1. Rb₃(SeO₄)F (#215): r2SCAN shifted to the HSE06 gap long-wavelength index of refraction 1.53, high-frequency relative permittivity 2.33, refractive index n (λ = 589 nm) 1.54, Abbe value 63, threshold energy for direct absorption of 1 per micrometer 6.54 eV, calculated absorption onset energy minus bandgap 0.52 eV